## trigonal Ti₃CN₂ in P3̄m1
r²SCAN results
r2SCAN square-wire resistivity ρ (w = 8 nm, T = 300 K): 26.8 μΩ cm

## rhombohedral Y₃Zr₅O₃N₄ in R3m
r²SCAN results
r2SCAN square-wire resistivity ρ (w = 8 nm, T = 300 K): 61.6 μΩ cm